Simulation summary

| formula | symmetry | theory | result |
|---|---|---|---|
| Sr$_2$CuAuIn$_4$ | No. 38 | hybrid DFT (HSE06) | unit cell volume (Z = 2) 406.8 Å³ |
| BaMoS$_4$ | No. 12 | vdW-DF3-opt2 | unit cell volume 651.8 Å³; number of atoms in the cell 24; volume per atom 27.16 Å³ |
| Lu$_4$Ti$_2$MgZnN$_2$ | No. 139 | HISS | unit cell volume 365.4 Å³; number of formula units Z 2 |
| AuAlSe$_2$ | No. 160 | SevenNet-0 (machine-learned potential) | unit cell volume (hexagonal axes) 320.8 Å³; number of formula units Z 3; volume per atom 26.74 Å³ |
| CsBaAs | No. 129 | DFT-PBEsol | volume of the unit cell (Z = 2) 265.4 Å³ |
| BaMgAl$_2$Si | No. 44 | DFT (r2SCAN) | unit cell volume 236.9 Å³; number of atoms in the cell 10 |
| TaWMo4CuIr | Pmm2 | DFT (r2SCAN) | cell volume (Z = 1) 122.7 Å³; volume per atom 15.34 Å³ |
| Si3Ge | P-4m2 | DFT-PBE | volume of the unit cell 84.58 Å³; number of atoms in the cell 4 |
| MoAs$_2$O$_7$ | No. 14 | r²SCAN+D4 | unit cell volume 563.6 Å³; number of formula units Z 4 |
| RuAu | No. 164 | DFT-PBEsol | volume of the unit cell (Z = 2) 61.10 Å³; volume per atom 15.27 Å³ |
| LaTh2O4N | Cm | DFT (r2SCAN) | unit-cell volume (16 atoms) 273.4 Å³; volume per atom 17.09 Å³ |
| TbNiIn$_2$ | No. 63 | DFT (r2SCAN) | unit-cell volume (16 atoms) 330.1 Å³; volume per atom 20.63 Å³ |
| CdHgSe$_2$ | No. 156 | PET-OMAD-S (machine-learned potential) | unit cell volume 113.9 Å³; number of formula units Z 1; volume per atom 28.47 Å³ |
| Ge$_2$BO$_3$Br | No. 150 | DFT-PBEsol | volume of the unit cell 114.6 Å³; number of formula units Z 1 |
| TaV$_3$N$_3$ | No. 12 | DFT (r2SCAN) | cell volume V (14 atoms) 141.0 Å³ |
| V3Pd | Pm-3m | DFT (r2SCAN) | unit cell volume (Z = 1) 55.23 Å³ |